compound, symmetry, system, method, "δ_IS (Ir, rel. to Ir metal) [mm/s]"
rubidium cobalt iridium sulfide RbCoIrS3, P2_1/m, Mössbauer hyperfine parameters of 193Ir, DFT-r2SCAN, -0.83